Compound, Symmetry, Theory, Result
BaIr₂In₅, "Immm, no. 71", MACE-MPA-0 (machine-learned potential), unit-cell volume 402.0 Å³; number of atoms in the cell 16
Zr₁₂Pb₅C₈, "P6₃/mmc, no. 194", DFT-PBEsol, cell volume V (50 atoms) 840.5 Å³
TaPtAl, "F4̄3m, no. 216", PET-OMat-S (machine-learned potential), unit cell volume 223.0 Å³; number of atoms in the cell 12
LiSr₂Ge₃, "P6/mmm, no. 191", DFT (r2SCAN), conventional cell volume 299.5 Å³; number of atoms in the cell 12
zinc-blende molybdenum mononitride, -, DFT (LDA), unit cell volume (Z = 4) 96.60 Å³
ZrF₄ (zirconium fluoride), "Cmcm, no. 63", r²SCAN+rVV10, unit cell volume 266.2 Å³; number of formula units Z 4
PtSiS, "Pca2₁, no. 29", hybrid DFT (HSE06), conventional cell volume (Z = 4) 192.4 Å³
Zr₃Au, "P4/mmm, no. 123", PET-OMAD-S (machine-learned potential), cell volume V 83.19 Å³; number of atoms in the cell 4; volume per atom 20.80 Å³